With DFT (PBE), we obtain for Cd3PAs in Cmme, No. 67 a volume of the unit cell (20 atoms) of 516.3 Å³.

With DFT (PBE), we obtain for AuI in P42/ncm a unit cell volume of 315.8 Å³ and a number of formula units Z of 4.

With vdW-DF3-opt1, we obtain for AgAuSn in F-43m a unit cell volume (12 atoms) of 264.7 Å³.

Calculations on lithium monoarsenide in P6_3/mmc, No. 194 with DFT (PBE) yield a unit cell volume of 67.90 Å³ and a number of atoms in the cell of 4.

Calculations on monocalcium aluminate in P2_1/m, No. 11 with DFT (PBEsol) yield a volume of the conventional unit cell (14 atoms) of 144.8 Å³ and a volume per atom of 10.34 Å³.

With r2SCAN meta-GGA, we obtain for NaIrSeS in P3m1 a unit cell volume (4 atoms) of 77.08 Å³.

With rev-vdW-DF2, we obtain for Ga4S4TeSe in Cm, No. 8 a cell volume V of 457.5 Å³ and a number of formula units Z of 2.

With DFT (PBEsol), we obtain for SnGe in P6_3mc, No. 186 a volume of the conventional unit cell of 114.3 Å³ and a number of formula units Z of 2.

With r2SCAN meta-GGA, we obtain for NaSrHgBi in F-43m a cell volume of 491.6 Å³, a number of atoms in the cell of 16 and a volume per atom of 30.73 Å³.

With r²SCAN-L, we obtain for rhombohedral bismuth iodide in R-3, No. 148 a cell volume (hexagonal axes, 24 atoms) of 1107 Å³.

With r2SCAN meta-GGA, we obtain for MnCo2Ni4Pt in Fmm2, No. 42 a conventional cell volume of 373.9 Å³ and a number of atoms in the cell of 32.

Calculations on copper(II) hexafluorozirconate in I4/m, No. 87 with MACE-MPA-0 (machine-learned potential) yield a volume of the unit cell (16 atoms) of 273.8 Å³.